r2SCAN run on TmCr4Al8 (No. 139) finished: distance to the convex hull = 2 meV per atom, DOS at EF = 0.29 per eV per atom, band value of the electronic specific heat coefficient = 8.8 mJ/(mol K²), density = 4.72 g/cc, total mag. moment w/o 4f contribution = 0.00 μB per formula unit
r2SCAN run on TbCo2In (No. 51) finished: distance to the convex hull = 16 meV per atom, DOS at EF = 0.57 per eV per atom, band value of the electronic specific heat coefficient = 5.36 mJ/(mol K²), density = 8.96 g/cc, total mag. moment w/o 4f contribution = 0.00 μB per formula unit